DFT results

PET-OMAD-S (machine-learned potential) predicts that Sr5CaZn4 intermetallic in P4/mmm, no. 123 has a cell volume V (10 atoms) of 314.0 Å³ and a volume per atom of 31.40 Å³.
optPBE-vdW predicts that BiCeO2Te in P2_1/m, no. 11 has a cell volume V (Z = 2) of 233.5 Å³.
r2SCAN+D3 predicts that PbFCl-type BiBrO has a cell volume V of 125.9 Å³, a number of atoms in the cell of 6 and a volume per atom of 20.98 Å³.
r2SCAN predicts that CdMg3S3Se in R3m, no. 160 has a cell volume V (hexagonal axes, 24 atoms) of 581.3 Å³ and a volume per atom of 24.22 Å³.
r2SCAN gives copper scandium selenide (CuScSe2) in P3m1, no. 156 a cell volume V of 84.02 Å³ and a number of atoms in the cell of 4.
PBEsol predicts that YZnAl intermetallic in P-62m, no. 189 has a cell volume V (9 atoms) of 179.4 Å³.
r2SCAN predicts that Bi3HfPbPt4Y3 in I222, no. 23 has a cell volume V (Z = 2) of 586.1 Å³ and a volume per atom of 24.42 Å³.
HISS predicts that BaIr2Ru intermetallic in R3m, no. 160 has a cell volume V (hexagonal axes) of 285.1 Å³ and a number of atoms in the cell of 12.
HSE06 predicts that La2Ni3Pd3Au in Cm has a cell volume V (Z = 2) of 312.5 Å³.
r2SCAN+D4 gives AsHO2 in P2_1, no. 4 a cell volume V (Z = 2) of 110.3 Å³ and a volume per atom of 13.79 Å³.
PET-OMat-S (machine-learned potential) predicts that Hg6S2SeTe3 in P3m1 has a cell volume V (Z = 1) of 390.4 Å³.
r2SCAN predicts that lanthanum platinum germanide (LaPtGe) in P-6m2, no. 187 has a cell volume V of 69.00 Å³ and a number of atoms in the cell of 3.
r2SCAN predicts that K2Co2O5 in Cmcm has a cell volume V (Z = 4) of 679.7 Å³.
r2SCAN predicts that scandium oxide (Sc2O3) in Pbca, no. 61 has a cell volume V of 458.9 Å³ and a number of formula units Z of 8.
r2SCAN predicts that Ta3Hf2W3 intermetallic in Immm, no. 71 has a cell volume V (Z = 2) of 287.2 Å³ and a volume per atom of 17.95 Å³.
r2SCAN predicts that SrMgC2O6 in R-3 has a cell volume V (hexagonal axes) of 343.5 Å³ and a number of formula units Z of 3.
HSE06+D3(BJ) gives bismuth sulfide (BiS2) in C2/m, no. 12 a cell volume V (24 atoms) of 539.5 Å³.
PBE predicts that CaPd2Al3 intermetallic in P6/mmm, no. 191 has a cell volume V of 328.1 Å³ and a number of atoms in the cell of 18.
PBEsol predicts that C4Si3Zr in Amm2, no. 38 has a cell volume V (Z = 2) of 188.2 Å³.
r2SCANh gives barium zirconium titanium oxide (Ba8ZrTi7O24) in I4mm, no. 107 a cell volume V of 1047 Å³, a number of formula units Z of 2 and a volume per atom of 13.09 Å³.
PBEsol gives cesium silver aluminum hydride (Cs2AgAlH6) in Fm-3m, no. 225 a cell volume V of 560.0 Å³ and a number of formula units Z of 4.
MS2 gives AlSb in F-43m a cell volume V (8 atoms) of 234.2 Å³ and a volume per atom of 29.27 Å³.
r2SCAN gives lanthanum zirconium sulfide (La2Zr2S7) in Fd-3m, no. 227 a cell volume V of 2196 Å³ and a number of atoms in the cell of 88.
vdW-DF-cx gives TlCuO2 in Cmcm a cell volume V (Z = 4) of 291.8 Å³.